Calculated properties

Formula, Symmetry, Functional, σ_abs/V for a small spherical nanoparticle in water at λ = 400–700 nm [μm²/μm³], σ_abs/V for a small spherical nanoparticle in water at λ = 700–1350 nm [μm²/μm³]
BaAgZnGa₂, No. 119, DFT (r2SCAN), 21, 6.1
Sc₂NiP, No. 38, DFT (r2SCAN), 17, 5.8
Y₂RhSnSi, No. 12, DFT (r2SCAN), 15, 6.3
Mg₅InSn₂, No. 71, DFT (r2SCAN), 8.8, 3.1
Au3Zn13, Amm2, DFT (r2SCAN), 8.8, 1.1
PbNb₃S₆, No. 193, DFT (r2SCAN), 8.2, 1.3
CaNi3ZnC, P6/mmm, DFT (r2SCAN), 18, 6.6
RhIrGe₂, No. 11, DFT (r2SCAN), 12, 5.9
V3Au2, I4/mmm, DFT (r2SCAN), 11, 4.0
Pt₃AuZn₈, No. 139, DFT (r2SCAN), 18, 2.8
MgIr₆Ga₅, No. 65, DFT (r2SCAN), 14, 6.0
Ge₂SbO₆, No. 15, DFT (r2SCAN), 1.4, 5.5
Mo₃Pt₂N, No. 213, DFT (r2SCAN), 8.3, 2.6
Ta₃Au₄, No. 139, DFT (r2SCAN), 12, 4.9
Ti₂Sn, No. 139, DFT (r2SCAN), 14, 4.3
La₂In₈Ga, No. 123, DFT (r2SCAN), 15, 2.8
PdPtCuIn, Pmmm, DFT (r2SCAN), 19, 4.6
Sc₂GaAl₂, No. 38, DFT (r2SCAN), 14, 5.2
DyAuGe, No. 186, DFT (r2SCAN), 11, 1.9
WCr₂Ni₉, No. 123, DFT (r2SCAN), 9.0, 3.4
Zr₃Co₂Zn₃, No. 189, DFT (r2SCAN), 14, 4.9
Ba3Ir4In4, I-43m, DFT (r2SCAN), 19, 7.7
LaFeSi₂, No. 166, DFT (r2SCAN), 17, 6.4
MgScNb₂N₄, No. 10, DFT (r2SCAN), 29, 6.0
LaY₃Bi₄, No. 65, r2SCAN+rVV10, 11, 4.2
Sc₂NiGa₃, No. 8, DFT (r2SCAN), 14, 5.7
Ag₃ThI₂Br₆, No. 12, r2SCAN+rVV10, 1.7, 5.6
Zr₃Ni₂Zn₉, No. 71, DFT (r2SCAN), 18, 5.2
CuGe₂Te₄, No. 111, r2SCAN+rVV10, 12, 5.4
Th₃Pt₄Al₄, No. 71, DFT (r2SCAN), 14, 6.3
Pu2C3-type Th₂C₃, -, DFT (r2SCAN), 16, 6.6
Ba2Pd3ZnSn4, P-4m2, DFT (r2SCAN), 29, 6.2